First-principles data

Formula	Symmetry	Method	Result
Mg4PbSi	P4/mmm	LAK	calculated band gap 0.00 eV
IrSbTe	P213	r²SCAN	electron band mass 0.93 m_0